Calculated properties

tetragonal Al₂CuNi (space group P4/mmm), +1% biaxial strain in the (001) plane; DFT (PBEsol); density of states N(E) averaged over approximately E_F ± 0.2 eV 0.241 states/eV per atom; avg. Fermi velocity v_F 9.006 10⁵ m/s; elastic strain energy 1.035 meV atom⁻¹